Simulation summary

C11H11BrO2S (P-1) by r2SCAN+rVV10 -> ⟨V_Bader⟩(C) 10.8 Å³, ⟨V_Bader⟩(H) 6.2 Å³, ⟨V_Bader⟩(O) 17.7 Å³, ⟨V_Bader⟩(S) 6.8 Å³, ⟨V_Bader⟩(Br) 40.1 Å³
Cr1 Fe2 O24 P6 Ti3 (P1) by r2SCAN+U -> ⟨V_Bader⟩(Fe) 11.2 Å³, ⟨V_Bader⟩(Cr) 7.6 Å³, ⟨V_Bader⟩(Ti) 7.2 Å³, ⟨V_Bader⟩(P) 2.8 Å³, ⟨V_Bader⟩(O) 15.2 Å³
Na2 O9 P2 U1 (Pna2_1) by r2SCAN meta-GGA -> ⟨V_Bader⟩(Na) 8.7 Å³, ⟨V_Bader⟩(U) 14.5 Å³, ⟨V_Bader⟩(P) 2.8 Å³, ⟨V_Bader⟩(O) 16.6 Å³
Mn2 Ni4 Zn3 (P-3m1) by r2SCAN meta-GGA -> ⟨V_Bader⟩(Mn) 10.9 Å³, ⟨V_Bader⟩(Ni) 12.7 Å³, ⟨V_Bader⟩(Zn) 11.9 Å³
Ag1 Cu1 Zr6 (I4/mmm) by r2SCAN meta-GGA -> ⟨V_Bader⟩(Zr) 20.7 Å³, ⟨V_Bader⟩(Cu) 20.3 Å³, ⟨V_Bader⟩(Ag) 23.6 Å³
SrSn5Te7 (Cmcm) by r2SCAN+rVV10 -> ⟨V_Bader⟩(Sr) 21.1 Å³, ⟨V_Bader⟩(Sn) 24.5 Å³, ⟨V_Bader⟩(Te) 39.8 Å³
ZrNbSe4 (P2/m) by r2SCAN+rVV10 -> ⟨V_Bader⟩(Zr) 13.2 Å³, ⟨V_Bader⟩(Nb) 13.7 Å³, ⟨V_Bader⟩(Se) 28.7 Å³
Ag1 Au8 Mn2 (C2/m) by r2SCAN meta-GGA -> ⟨V_Bader⟩(Mn) 11.1 Å³, ⟨V_Bader⟩(Ag) 15.4 Å³, ⟨V_Bader⟩(Au) 18.8 Å³
Au5 Ca1 Pd2 (Pbam) by r2SCAN meta-GGA -> ⟨V_Bader⟩(Ca) 11.3 Å³, ⟨V_Bader⟩(Pd) 17.1 Å³, ⟨V_Bader⟩(Au) 19.2 Å³
Ba1 Co1 H8 Mg2 (P-3m1) by r2SCAN meta-GGA -> ⟨V_Bader⟩(Ba) 26.7 Å³, ⟨V_Bader⟩(Mg) 5.5 Å³, ⟨V_Bader⟩(Co) 11.5 Å³, ⟨V_Bader⟩(H) 9.2 Å³
Al4 Rh1 Ru3 (P4/mmm) by r2SCAN meta-GGA -> ⟨V_Bader⟩(Ru) 21.7 Å³, ⟨V_Bader⟩(Rh) 21.2 Å³, ⟨V_Bader⟩(Al) 4.9 Å³
Al3 Co2 Ru1 (P4/mmm) by r2SCAN meta-GGA -> ⟨V_Bader⟩(Co) 17.7 Å³, ⟨V_Bader⟩(Ru) 21.6 Å³, ⟨V_Bader⟩(Al) 5.1 Å³
As3 Ba2 Zn2 (C2/m) by r2SCAN+rVV10 -> ⟨V_Bader⟩(Ba) 27.1 Å³, ⟨V_Bader⟩(Zn) 16.3 Å³, ⟨V_Bader⟩(As) 32.1 Å³
Ca1 Ge2 Ir1 La1 (C2/m) by r2SCAN meta-GGA -> ⟨V_Bader⟩(Ca) 14.8 Å³, ⟨V_Bader⟩(La) 22.2 Å³, ⟨V_Bader⟩(Ir) 27.9 Å³, ⟨V_Bader⟩(Ge) 26.2 Å³
Ga2 Pt1 Sc2 (P4/mbm) by r2SCAN meta-GGA -> ⟨V_Bader⟩(Sc) 11.5 Å³, ⟨V_Bader⟩(Pt) 27.4 Å³, ⟨V_Bader⟩(Ga) 19.3 Å³
Rb4MnAs2S8 (P-1) by r2SCAN+rVV10 -> ⟨V_Bader⟩(Rb) 28.0 Å³, ⟨V_Bader⟩(Mn) 12.2 Å³, ⟨V_Bader⟩(As) 13.9 Å³, ⟨V_Bader⟩(S) 33.4 Å³
C13H12N4O3S (P2_1/m) by r2SCAN+rVV10 -> ⟨V_Bader⟩(C) 8.1 Å³, ⟨V_Bader⟩(H) 6.4 Å³, ⟨V_Bader⟩(O) 18.6 Å³, ⟨V_Bader⟩(N) 12.1 Å³, ⟨V_Bader⟩(S) 23.4 Å³
RuH2Cl6 (C2/c) by r2SCAN+rVV10 -> ⟨V_Bader⟩(Ru) 12.6 Å³, ⟨V_Bader⟩(H) 4.0 Å³, ⟨V_Bader⟩(Cl) 28.8 Å³
Co1 O4 Te1 (P2/m) by r2SCAN+U+rVV10 -> ⟨V_Bader⟩(Co) 9.8 Å³, ⟨V_Bader⟩(Te) 9.2 Å³, ⟨V_Bader⟩(O) 13.3 Å³
Ho2RhGe2 (C2/m) by r2SCAN meta-GGA -> ⟨V_Bader⟩(Ho) 16.7 Å³, ⟨V_Bader⟩(Rh) 22.0 Å³, ⟨V_Bader⟩(Ge) 22.7 Å³
Co3 Ru1 Zr4 (Pmmm) by r2SCAN meta-GGA -> ⟨V_Bader⟩(Zr) 14.1 Å³, ⟨V_Bader⟩(Co) 18.4 Å³, ⟨V_Bader⟩(Ru) 22.4 Å³
Ga2 Pd9 Sr1 (I4_1/amd) by r2SCAN meta-GGA -> ⟨V_Bader⟩(Sr) 18.1 Å³, ⟨V_Bader⟩(Pd) 17.6 Å³, ⟨V_Bader⟩(Ga) 11.9 Å³
Na2CaPbF8 (Pmmm) by r2SCAN meta-GGA -> ⟨V_Bader⟩(Na) 8.1 Å³, ⟨V_Bader⟩(Ca) 11.6 Å³, ⟨V_Bader⟩(Pb) 12.4 Å³, ⟨V_Bader⟩(F) 14.5 Å³
Ag1 Au5 Cu4 (P4/mmm) by r2SCAN meta-GGA -> ⟨V_Bader⟩(Cu) 10.9 Å³, ⟨V_Bader⟩(Ag) 15.8 Å³, ⟨V_Bader⟩(Au) 18.3 Å³